Simulation summary

r²SCAN+D3(BJ) run on FrLuS₂ in No. 194 finished: unit cell volume (Z = 2) = 224.8 Å³, volume per atom = 28.10 Å³
r2SCAN meta-GGA run on Ti₂Pt₂Ag in No. 127 finished: unit cell volume = 164.7 Å³, number of formula units Z = 2
DFT (PBEsol) run on TaCo in No. 221 (remark: not the ground state) finished: unit cell volume (2 atoms) = 28.03 Å³, volume per atom = 14.01 Å³
rev-vdW-DF2 run on HfTaSnS₆ in No. 156 finished: unit cell volume (Z = 1) = 191.8 Å³
DFT (PBE) run on ZrSi₂N₄ in No. 122 finished: unit cell volume (Z = 4) = 300.0 Å³, volume per atom = 10.71 Å³
r²SCAN+rVV10 run on Mn2TiTe6 in C2/m finished: unit cell volume = 494.3 Å³, number of atoms in the cell = 18
PET-OMAD-S (machine-learned potential) run on alpha-quartz silica in No. 154 finished: unit cell volume = 116.1 Å³, number of atoms in the cell = 9, volume per atom = 12.90 Å³
r2SCAN meta-GGA run on YNi₄CuSn₂ in No. 166 finished: unit cell volume (hexagonal axes, 24 atoms) = 374.6 Å³